Simulation summary

Q: What does r²SCAN give for SrMg2O3 (Pmm2)?
A: The total magnetic moment is 0.00 μB per formula unit.

Task: estimate the r²SCAN result for WTc3AlB4 (Imm2).
Answer: total magnetic moment 0.00 μB per formula unit

Task: estimate the HSE result for Mn2Pt6Ni (Fmmm) (remark: not the ground state).
Answer: total magnetic moment 10.79 μB per formula unit

Q: What does r²SCAN give for Pu2C2Br (C2/c)?
A: The total magnetic moment is 0.00 μB per formula unit.

Task: estimate the r2SCAN+rVV10 result for KGeCl3 (R3c).
Answer: total magnetic moment 0.00 μB per formula unit

Q: What does r²SCAN give for Ti3Ta5V16 (P-43m) (remark: the magnetic order is undecided)?
A: The total magnetic moment is 4.48 μB per formula unit.

Q: What does r2SCAN+U give for pseudobrookite Fe2TiO5?
A: The total magnetic moment is 0.00 μB per formula unit.

Q: What does r²SCAN give for CaLaMg (I4mm)?
A: The total magnetic moment is 0.00 μB per formula unit.